crystal; space group; case; theory; V d-projected weight of the highest occupied states in a free-standing layer [%]; P s contribution to the monolayer conduction band minimum [%]; P p contribution to the monolayer conduction band minimum [%]; S s contribution to the monolayer conduction band minimum [%]; S p contribution to the monolayer conduction band minimum [%]; V s contribution to the monolayer conduction band minimum [%]
vanadium phosphorus trisulfide; P3̄1m; orbitals: P S V; r²SCAN+rVV10; 82; 7; 28; 8; 20; 0.0